DFT results

SrZnO2 [Pnma]
functional: PBEsol, with HSE06's band energies
acoustic phonon contribution to electron resistivity (to the nearest 5%): 0.00 %
τm (electrons): 24 fs
mobility of electrons along the most favourable axis, calculated with full matrix elements: 140 cm²/Vs
n-type Seebeck coefficient magnitude predicted by that model for 10¹⁸ carriers/cm³: 310 μV K⁻¹
electron density-of-states effective mass (HSE06): 0.35 m_e
electron mobility weighted by the density-of-states effective mass to the power 3/2: 24 cm²/Vs